First-principles data

## V4Co5Sb5 (space group I-4, #82), +1% (100) biaxial strain
GGA-PBEsol results
E_strain: 2.656 meV/atom
direction-averaged in-plane stress σip (positive for tension): 2.602 GPa